Calculated properties

crystal & symmetry & theory & result \\
\hline
orthorhombic Sc$_{3}$ZrN$_{4}$ & Cmmm, #65 & r2SCAN & electrons per atom (filled shells, Sc 3d) 1.5; band centre from the Fermi level (filled shells, Sc 3d) -3.98 eV; electrons per atom (filled shells, Zr 4d) 2.2; band centre from the Fermi level (filled shells, Zr 4d) -4.47 eV; electrons per atom (filled shells, N 2p) 4.2; band centre from the Fermi level (filled shells, N 2p) -4.25 eV \\
monoclinic Ag$_{2}$Au$_{8}$Al & C2/m, #12 & r2SCAN & electrons per atom (filled shells, Ag 4d) 9.9; band centre from the Fermi level (filled shells, Ag 4d) -4.58 eV; electrons per atom (filled shells, Au 5d) 9.7; band centre from the Fermi level (filled shells, Au 5d) -4.58 eV; electrons per atom (filled shells, Al 3p) 2.4; band centre from the Fermi level (filled shells, Al 3p) -4.70 eV \\